First-principles data

According to G0W0@r2SCAN, wurtzite GaN (No. 186) has an electrons' onset of fast impact ionisation by G0W0 of 10.7 eV, a calculated band gap by G0W0, as the ionisation rates use it of 3.51 eV, a holes' onset of fast impact ionisation by G0W0 of 11.9 eV and a lifetime of electrons 15 eV above the conduction bottom by G0W0 of 1.57 fs. Measurements on it find a band gap of 3.45 eV (wurtzite, 298 K).